Computed values

According to r²SCAN+rVV10, P63/mmc Li3P(0001) on R-3m Cs2O(0001) has a work of separation of 0.20 J/m², a shortest distance across of 3.49 Å and an interface dipole of 0.43 eV.

According to r²SCAN+rVV10, PtSe2O6F2 in P-3 has a density of 5.128 g/cm³, a mean distance to the nearest neighbour of 1.750 Å, a lattice constant a of 5.053 Å, a lattice constant c of 7.132 Å and a mean distance from the Se site to its 4 nearest neighbours of 1.727 Å.

According to the study of a defect (r²SCAN+rVV10, against HSE06's band edges, with one trapped carrier's self-interaction removed), the point defect As_{Te} in MgCdTe2 in P-4m2 has a defect's formation energy in mid-gap, under the growth that favours it of 0.56 eV.

At the r²SCAN level, ZnAlF5 in Immm shows an energy above hull of 43 meV/atom, a cohesive energy of 4.63 eV/atom and a density of 3.87 g/cm³.

At the r²SCAN level, NbO2 (niobium(IV) oxide) in P-1 shows a shear modulus of 72.1 GPa, a Young's modulus of 184 GPa, a Poisson ratio of 0.28, a density of 5.42 g/cm³, a hydrostatic bulk modulus of 125 GPa and a universal anisotropy index of 1.7. Measurements on NbO2 (I41/a) find a density of 5.9 g/cm³ (single crystal, 293 K). Measurements on NbO2 (phase not stated) find a bulk modulus of 236 GPa (298 K, adiabatic). Measurements on NbO2 (tetragonal, I41/a) find a shear modulus of 97.7 GPa (298 K, Hill average from single-crystal constants, ultrasonic pulse) and a Poisson's ratio of 0.319 (296 K, Hill average from single-crystal constants, ultrasonic pulse).

According to SevenNet-l3i5 (machine-learned potential), Y4FeNi3 in I4/mmm has a shear modulus (Hill average) of 15.94 GPa, a Young's modulus (Hill average) of 44.76 GPa, an elastic constant C11 of 96.59 GPa, an elastic constant C12 of 78.73 GPa, an elastic constant C13 of 55.63 GPa and an elastic constant C33 of 124.7 GPa.

According to r²SCAN, D019 lanthanum trialuminide has an elastic constant (C11) of 96.6 GPa, an elastic constant (C12) of 49.3 GPa, an elastic constant (C13) of 36.4 GPa, an elastic constant (C33) of 156 GPa and an elastic constant (C44) of 65.9 GPa.

At the r²SCAN level, LiAu5 in Cmmm shows a states at the Fermi level of 0.25 per eV per atom.